r2SCAN+rVV10 run on Ba₂CaTe₃ (P3̄m1), at a temperature of 300 K finished: lattice contribution to the thermal conductivity along a within one grain of size 100 nm = 2.7 W m⁻¹ K⁻¹, intragrain lattice thermal conductivity along b for a grain size of 100 nm = 2.7 W m⁻¹ K⁻¹, lattice thermal conductivity along the c axis within a single 100 nm grain = 3.0 W m⁻¹ K⁻¹
r2SCAN+U run on schafarzikite-type NiSb₂O₄, at a temperature of 600 K finished: lattice contribution to the thermal conductivity along a within one grain of size 100 nm = 1.3 W m⁻¹ K⁻¹, intragrain lattice thermal conductivity along b for a grain size of 100 nm = 1.3 W m⁻¹ K⁻¹, lattice thermal conductivity along the c axis within a single 100 nm grain = 1.7 W m⁻¹ K⁻¹